Computed values

BaZn (Pm-3m, No. 221) / DFT (r2SCAN) / volume of the conventional unit cell 67.90 Å³ / number of formula units Z 1